Sr2Si5N8 (Pmn21) | the Bethe-Salpeter equation (on r²SCAN's bands) | Bethe-Salpeter binding energy Eb of the first singlet exciton 0.523 eV | exciton singlet–triplet splitting 68.2 meV | f_osc (first bright exciton, optimal polarization) 0.6 per nm³ | total oscillator strength density of the lowest-lying bright exciton 0.19 per nm³ | energy spacing from the lowest singlet exciton (S1) to the first nondark one 0.000 meV | splitting between the lowest singlet and the lowest bright exciton 478 meV
CaZrO3 (R-3c), gap: G0W0 | the Bethe-Salpeter equation (on r²SCAN's bands) | Bethe-Salpeter binding energy Eb of the first singlet exciton 0.445 eV | splitting between the lowest singlet and the lowest bright exciton 0.000 meV | energy spacing from the lowest singlet exciton (S1) to the first nondark one 0.000 meV | total oscillator strength density of the lowest-lying bright exciton 0.74 per nm³ | f_osc (first bright exciton, optimal polarization) 2.2 per nm³ | exciton singlet–triplet splitting 73.7 meV
NaAcO2 (P21/c), gap: HSE06 | the Bethe-Salpeter equation (on r²SCAN's bands) | Bethe-Salpeter binding energy Eb of the first singlet exciton 0.325 eV | splitting between the lowest singlet and the lowest bright exciton 0.000 meV | energy spacing from the lowest singlet exciton (S1) to the first nondark one 0.000 meV | total oscillator strength density of the lowest-lying bright exciton 0.37 per nm³ | f_osc (first bright exciton, optimal polarization) 1.1 per nm³ | exciton singlet–triplet splitting 26.1 meV